Computed values

formula & symmetry & functional & result \\
\hline
In2SnO4 & Pbca, No. 61 & r²SCAN+rVV10 & unit cell volume (56 atoms) 844.5 Å³ \\
Al5N2As3 & R3m & PBEsol & unit cell volume (hexagonal axes, 30 atoms) 522.2 Å³ \\
Na2Al4O7 & P-31m & r²SCAN+rVV10 & unit cell volume 132.3 Å³; number of formula units Z 1; volume per atom 10.18 Å³ \\
Mg3Bi2 & P42/nmc & r2SCAN & unit cell volume (Z = 2) 312.8 Å³ \\
GeBi3SbSe7 & P3m1, No. 156 & rVV10 & unit cell volume (12 atoms) 342.5 Å³; volume per atom 28.54 Å³ \\
GaAl2Bi3 & P3m1, No. 156 & WC & unit cell volume 390.5 Å³; number of formula units Z 2 \\
hexagonal close-packed aluminium & - & SevenNet-0 (machine-learned potential) & unit cell volume 32.91 Å³; number of atoms in the cell 2; volume per atom 16.46 Å³ \\
C20H34N4O18U2 & P-1, No. 2 & r²SCAN+rVV10 & unit cell volume (Z = 1) 703.6 Å³ \\